tetragonal SnTe3 (P4/mmm, #123) was studied in LAK, where its cell volume equals 137.8 Å³, its number of formula units Z equals 1 and its volume per atom equals 34.46 Å³.
Within r2SCAN0, MgCdZn2S4 (I-42m) is found to have a cell volume (16 atoms) of 345.1 Å³.
Within SevenNet-l3i5 (machine-learned potential), SiSn (Cm) is found to have a volume of the conventional unit cell of 326.7 Å³, a number of formula units Z of 6 and a volume per atom of 27.22 Å³.
tetragonal YLuZnIn (I4/mmm, #139) was studied in SevenNet-l3i5 (machine-learned potential) (remark: doubtful: it relaxed to a cell whose proportions differ from the given one's by over 8%), where its unit cell volume (Z = 4) equals 387.2 Å³.
orthorhombic Mg2La4HgSn (Pmmm, #47) was studied in OFR2 (remark: doubtful: the cell isn't fully relaxed), where its unit cell volume (8 atoms) equals 237.2 Å³.
Within PBE0, cubic Sc2O3 (Ia-3, #206) is found to have a cell volume V of 948.0 Å³ and a number of atoms in the cell of 80.
Within MACE-MPA-0 (machine-learned potential), tetragonal WV4 (I4/m, #87) is found to have a cell volume of 139.4 Å³ and a number of atoms in the cell of 10.
Within HSE, orthorhombic CaAg2SiSe4 (I222, #23) is found to have a unit cell volume of 399.0 Å³ and a number of atoms in the cell of 16.
Within r²SCAN, orthorhombic ThO2 (Pnma, #62) is found to have a cell volume of 164.8 Å³, a number of atoms in the cell of 12 and a volume per atom of 13.73 Å³.
CsRbGeO2S (C2/m) was studied in r²SCAN, where its unit cell volume (Z = 4) equals 595.2 Å³.
cubic TaMo15 (Pm-3m, #221) was studied in PET-OMAD-S (machine-learned potential), where its cell volume V (Z = 1) equals 247.3 Å³.
La6Sn3S2 (I4/mmm) was studied in MACE-MPA-0 (machine-learned potential), where its unit cell volume (22 atoms) equals 757.9 Å³ and its volume per atom equals 34.45 Å³.
Within r²SCAN, CaNb3O8 (Cm) is found to have a unit-cell volume of 345.1 Å³ and a number of atoms in the cell of 24.
Within r2SCAN+rVV10, triclinic Bi2N2Se3 (P-1, #2) is found to have a conventional cell volume of 195.5 Å³ and a number of formula units Z of 1.
monoclinic NbTaO4 (Cm, #8) was studied in PBE+D3(BJ), where its unit cell volume equals 148.3 Å³ and its number of formula units Z equals 2.
hexagonal Ca3IrPt2Sn3 (P-62m, #189) was studied in r²SCAN, where its unit-cell volume equals 196.8 Å³, its number of atoms in the cell equals 9 and its volume per atom equals 21.87 Å³.
Within GGA-PBEsol, tetragonal Co2NiPt (I4/mmm, #139) is found to have a unit-cell volume (8 atoms) of 93.46 Å³.
Within r2SCAN+rVV10, MgSn2Bi (P21/m) is found to have a unit-cell volume (Z = 2) of 217.2 Å³.
Within r2SCAN+rVV10, Y2OTe2 (Ibam) is found to have a conventional cell volume (20 atoms) of 495.8 Å³.
cubic RhCoAl2 (Fm-3m, #225) was studied in DFT-LDA, where its volume of the unit cell equals 191.6 Å³, its number of atoms in the cell equals 16 and its volume per atom equals 11.98 Å³.
cubic Ba3MgO4 (Pm-3m, #221) was studied in GGA-PBEsol, where its unit cell volume (Z = 1) equals 149.7 Å³ and its volume per atom equals 18.71 Å³.
Within PW91, matlockite (PbFCl) (P4/nmm, #129) is found to have a cell volume V of 124.9 Å³ and a number of atoms in the cell of 6.
Within GGA-PBEsol, cubic TiAl3Ir4Co16 (P-43m, #215) is found to have a unit-cell volume (Z = 1) of 280.2 Å³.
Within BEEF-vdW, ScAl2 (P63/mmc) is found to have a cell volume of 216.7 Å³, a number of formula units Z of 4 and a volume per atom of 18.05 Å³.
orthorhombic Hf (Ibam, #72) was studied in GGA-PBEsol, where its unit-cell volume equals 262.2 Å³, its number of atoms in the cell equals 12 and its volume per atom equals 21.85 Å³.
Within MACE-MPA-0 (machine-learned potential), wurtzite CdTe (P6_3mc, #186) is found to have a conventional cell volume (Z = 2) of 147.4 Å³.
Within rev-vdW-DF2, monoclinic Ti3TaSe6Te2 (P2/m, #10) is found to have a unit cell volume of 283.2 Å³ and a number of formula units Z of 1.
Within GGA-PBEsol, tetragonal Ag2ZnCl4 (I-4, #82) is found to have a unit-cell volume of 348.1 Å³ and a number of atoms in the cell of 14.
monoclinic RbBiSb (C2/m, #12) was studied in r²SCAN, where its cell volume equals 520.9 Å³, its number of formula units Z equals 4 and its volume per atom equals 43.41 Å³.
tetragonal BaI2F8 (I-4, #82) was studied in r²SCAN, where its unit-cell volume (Z = 4) equals 847.9 Å³.
monoclinic Sr2Mg6Zn (C2/m, #12) was studied in r²SCAN, where its cell volume V (Z = 2) equals 496.8 Å³.
hexagonal ZrCuGa (P-6m2, #187) was studied in GGA-PBEsol, where its volume of the unit cell (Z = 2) equals 96.86 Å³.